CoIr3 (Pm-3m) was studied in DFT-r2SCAN, where its absorptive part of the interband relative permittivity at 0.5 eV equals 184, its absorptive part of the interband relative permittivity at 0.75 eV equals 143, its absorptive part of the interband relative permittivity at 1 eV equals 103, its absorptive part of the interband relative permittivity at 1.25 eV equals 74, its absorptive part of the interband relative permittivity at 1.5 eV equals 57 and its absorptive part of the interband relative permittivity at 2 eV equals 36. A neutral Ag vacancy in Ag2MgSiSe4 (I-42m) (Ag-rich) was studied in r²SCAN+rVV10, where its formation energy E_f equals 0.46 eV. KAgZnSe2 (Cmme) was studied in r²SCAN+rVV10, where its principal component of the electric field gradient at the potassium site equals -0.83 ×10²¹ V/m², its K-site field-gradient asymmetry parameter equals 0.87, its K NQCC (absolute value) equals 1.21 MHz, its highest ν_NQR(K) equals 0.678 MHz, its principal component of the electric field gradient at the silver site equals -20.0 ×10²¹ V/m² and its Ag-site field-gradient asymmetry parameter equals 0.41. Within optB88-vdW+SOC, Ru7Al2 (P-3m1) is found to have a computed electronic band gap of 0.00 eV. Within DFT-r2SCAN, RbNa2MnH6 (P21/c) is found to have an electron DOS effective mass of 1.8 m_0, a CB effective density of states at 300 K of 5.8e+19 per cm³, an energy separation to the next conduction band of the same spin of 0.01 eV, an effective mass (holes) of 17 m_0, a density of states effective mass of holes of 11 m_0 and an effective DOS Nv (T = 300 K) of 9.2e+20 per cm³. Yb4Mg3H14 (P-62m) was studied in r²SCAN shifted to the HSE06 gap, where its no(589 nm) equals 2.88 and its RI at 589 nm (along c) equals 2.92. Within DFT-r2SCAN, NiPtGeSi (Pmn21) is found to have a volumetric mass density of 10.30 g/cm3, a formation energy ΔEcp relative to the most competing phases of 30 meV/atom, a cohesion energy of 5.19 eV atom⁻¹ and a DOS at EF of 0.30 per eV per atom. Within DFT-r2SCAN, Nb5GaGe2 (I4/mcm) is found to have a Nb 4d contribution to N(EF) in states per eV per Nb atom of 0.37, a Ga 4s contribution to N(EF) in states per eV per Ga atom of 0.007, a Ga 4p contribution to N(EF) in states per eV per Ga atom of 0.042, a Ge 4s contribution to N(EF) in states per eV per Ge atom of 0.005 and a Ge 4p contribution to N(EF) in states per eV per Ge atom of 0.067.